Computed values

Calculations on YZr2N3 in P-3m1 with PET-MAD corrected by r2SCAN, by thermodynamic integration yield an enthalpy of fusion from a DFT-corrected potential of 313.8 kJ/mol, a ΔV_fus/V (interatomic potential with DFT correction) of 26.1 % and a Tm of 3029 K.
With PET-OMat corrected by r2SCAN+rVV10, by thermodynamic integration, we obtain for Y8C3N in R-3m an enthalpy of fusion from a DFT-corrected potential of 329 kJ/mol, a ΔV_fus/V (interatomic potential with DFT correction) of 4.3 % and a Tm of 1827 K.